DFT results

With r2SCAN+rVV10, we obtain for CaCoSn in P4/nmm a sizes of spin moments (with spin-orbit coupling, Co) of 1.67 μB.

Calculations on Cs3Mg2PuBr9 in P-3m1 with r2SCAN+rVV10 yield a sizes of spin moments (with spin-orbit coupling, Pu) of 5.30 μB and a net spin moment (with spin-orbit coupling) of 5.81 μB per formula unit.

With r2SCAN, we obtain for PuPa$_{2}$SrO$_{8}$ in I-4m2 a sizes of spin moments (with spin-orbit coupling, Pu) of 3.47 μB and a net spin moment (with spin-orbit coupling) of 3.85 μB per formula unit.

With r2SCAN, we obtain for PuFeTlO$_{6}$ in P-31c a sizes of spin moments (with spin-orbit coupling, Fe) of 3.79 μB and a sizes of spin moments (with spin-orbit coupling, Pu) of 1.99 μB.

With r2SCAN, we obtain for PtFr$_{3}$O$_{4}$ in I4/mmm a sizes of spin moments (with spin-orbit coupling, Pt) of 0.80 μB and a sizes of spin moments (with spin-orbit coupling, O) of 0.38 μB.

Calculations on Sn$_{2}$FeMg in Cmcm with r2SCAN yield a sizes of spin moments (with spin-orbit coupling, Fe) of 2.29 μB.

Calculations on TaGd$_{3}$O$_{7}$ in Cmcm with r2SCAN yield a sizes of spin moments (with spin-orbit coupling, Gd) of 6.82 μB and a net spin moment (with spin-orbit coupling) of 6.97 μB per formula unit.

With r2SCAN+rVV10, we obtain for MnCoTe$_{2}$ in P-4m2 a sizes of spin moments (with spin-orbit coupling, Co) of 2.02 μB and a sizes of spin moments (with spin-orbit coupling, Mn) of 3.88 μB.

Calculations on Ra2LaWO6 in R-3m with r2SCAN+U yield a sizes of spin moments (with spin-orbit coupling, W) of 0.41 μB.

Calculations on CrRaP$_{2}$O$_{7}$ in P-1 with r2SCAN+U yield a sizes of spin moments (with spin-orbit coupling, Cr) of 3.11 μB.

With r2SCAN, we obtain for PuTh$_{3}$Ba$_{4}$N$_{8}$ in R-3m a sizes of spin moments (with spin-orbit coupling, Pu) of 3.55 μB and a net spin moment (with spin-orbit coupling) of 3.83 μB per formula unit.

With r2SCAN+U, we obtain for W$_{4}$Mn$_{4}$La$_{3}$Sr$_{5}$O$_{24}$ in P1 a sizes of spin moments (with spin-orbit coupling, Mn) of 4.17 μB and a net spin moment (with spin-orbit coupling) of 17.09 μB per formula unit.

Calculations on CoHgBr$_{4}$ in P-42c with r2SCAN+U+rVV10 yield a sizes of spin moments (with spin-orbit coupling, Co) of 2.60 μB and a net spin moment (with spin-orbit coupling) of 3.00 μB per formula unit.

Calculations on NaCl-type NpP with r2SCAN yield a sizes of spin moments (with spin-orbit coupling, Np) of 3.33 μB and a net spin moment (with spin-orbit coupling) of 3.68 μB per formula unit.

Calculations on PaAgTlTe$_{3}$ in Cmcm with r2SCAN+rVV10 yield a sizes of spin moments (with spin-orbit coupling, Pa) of 0.98 μB.

With r2SCAN, we obtain for UFe2P2 in I4/mmm a sizes of spin moments (with spin-orbit coupling, U) of 1.97 μB, a sizes of spin moments (with spin-orbit coupling, Fe) of 1.78 μB and a net spin moment (with spin-orbit coupling) of 1.14 μB per formula unit.